When PtSb2 (Pa-3) is measured, the Debye temperature is 330 K (pyrite, single crystal, 0 K, calorimetric, approximate).
Task: estimate the r2SCAN meta-GGA result for pyrite-type PtSb2 (Pa-3).
Answer: Debye temperature 299 K

Task: estimate the r2SCAN+rVV10 result for LaNi2B2C (I4/mmm) (on the lattice of LaIr2B2C).
Answer: density of states within about 0.2 eV of the Fermi level 0.455 states/eV per atom

Task: estimate the r2SCAN+SOC result for hole carriers in SrCu2SiSe4 (I222) (remark: The undoped crystal's own electrons and holes change the coefficient by 10 μV/K or more up to 10¹⁸ per cm³ at 900 K, and the second set's often at heavier doping and lower temperature too. Those values hang on the gap, and on giving electrons and holes the same relaxation time. r2SCAN usually makes a gap too narrow. HSE06 gives these bands a gap of 1.31 eV).
Answer: highest power factor over relaxation time (300 K) 2.8 ×10¹⁰ W/(m K² s), highest power factor over relaxation time (600 K) 7.5 ×10¹⁰ W/(m K² s) and highest power factor over relaxation time (900 K) 13 ×10¹⁰ W/(m K² s)

Q: What does r2SCAN meta-GGA give for Ni4ZnGa3 (P4/mmm)?
A: The interband ε2 (3 eV) is 6.5 and the interband ε2 (5 eV) is 7.4.

Q: What does r2SCAN+rVV10 give for the (011) facet of Ba4Si2Te5Se3 (P1) (terminated by Ba over Te, from the bulk band edges)?
A: The surface ionization energy is 4.14 eV.

Task: estimate the r2SCAN+rVV10 result for trigonal ZrS2(0001) on an orthorhombic GeSe(100) substrate.
Answer: work of separation 0.33 J/m², shortest distance across 3.23 Å and interface dipole 0.73 eV

Q: What does r2SCAN+rVV10 give for K3PmTb2Te6 (C2/m) (remark: 4f levels left out)?
A: The energy above hull is 1 meV/atom, the density is 5.25 g/cm³ and the formation energy with spin-orbit coupling is -1.652 eV/atom.

Task: estimate the DFT (PBEsol) result for Sc2Ni12P7 (P-6).
Answer: bulk modulus 204 GPa

Q: What does r2SCAN meta-GGA give for Zr9O10 (Cm)?
A: The volume is 12.5 Å³ per atom.

Task: estimate the the bands' velocities (r2SCAN, with PBEsol's spin-orbit correction) result for PtAlGe (F-43m) (spin-orbit: if heavy).
Answer: plasma energy in r2SCAN, with any correction for spin-orbit coupling 6.32 eV

Q: What does r2SCAN meta-GGA give for AuF4 (Fdd2) (absolute temperature 300 K)?
A: The median free path (heat carriers) is 10 nm, the median speed (heat carriers) is 1.4 km/s and the median lifetime (heat carriers) is 6.6 ps.

Task: estimate the r2SCAN meta-GGA result for Pr2TiO5 (Pnma).
Answer: rms displacement at 298 K (Pr, a) 0.071 Å, rms displacement at 298 K (Pr, b) 0.061 Å, rms displacement at 298 K (Pr, c) 0.072 Å, rms displacement at 298 K (Ti, a) 0.062 Å, rms displacement at 298 K (Ti, b) 0.073 Å and rms displacement at 298 K (Ti, c) 0.064 Å

Q: What does r2SCAN meta-GGA give for Mn2CoPt8 (C2/m)?
A: The magnetisation is 0.22 T and the spin polarisation at Fermi level is -11 %.

Q: What does r2SCAN meta-GGA give for Cu2Ga2SeS3 (C2) (absolute temperature 300 K)?
A: The frequency below which heat is carried (50%) is 36 cm-1 and the frequency below which heat is carried (90%) is 65 cm-1.

Task: estimate the HSE12s result for the (010) facet of MgNiSi (Pnma) (d_slab = 4.0 Å).
Answer: work function 3.72 eV

Task: estimate the r2SCAN+rVV10 result for C7H6ClN5Zn (Cc).
Answer: electron mass (at 4° from the normal to the ab plane) 1.6 m_e and electron mass (at 4° from a) 8.9 m_e